Computed values

formula	symmetry	case	functional	remark	result
triclinic TiPd₄Cu₅ intermetallic	P1̄	-	r2SCAN	-	CIE L* 86; CIE a* -3; CIELAB b* 4; CIELAB chroma C* 5
tetragonal ordered CdGe₀.₅Si₀.₅P₂	I4̄	antisite Si on the Ge sublattice, growth conditions most conducive to defect formation	r2SCAN with HSE06 band edges	-	formation energy (E_F = E_g/2) 0.01 eV
cubic sodium platinum germanide (Na₃Pt₄Ge₄)	I4̄3m	-	r2SCAN	-	electronic DOS at the Fermi energy 0.26 per eV per atom
LaNiO2	P4/mmm	-	PBEsol+DMFT	doubtful: the differences between the cells may be largely numerical noise or rounding	quasiparticle mass enhancement factor m*/m_b 9.398
Rb4Ag2SbP	Amm2	-	r2SCAN+rVV10	-	bulk modulus K 21 GPa
CoSn4	P3121	-	r2SCAN	-	cobalt 3d density of states at the Fermi energy per eV per cobalt atom 0.63; tin 5s density of states at the Fermi energy per eV per tin atom 0.074; tin 5p density of states at the Fermi energy per eV per tin atom 0.18
tetragonal Bi₂OS₂	P4/nmm	F-for-O substitution	DD-RSH-CAM	further charges may be stable	(+1/0) thermodynamic transition level above the valence band edge 1.17 eV; (+1/0) thermodynamic transition level below the conduction band edge 0.00 eV
monoclinic C₁₂H₁₃ClN₂O₃	P2₁	-	r2SCAN+rVV10	-	convex hull distance ΔE_hull 403 meV/atom; E_coh per atom 4.68 eV per atom; ρ 1.49 g/cm^3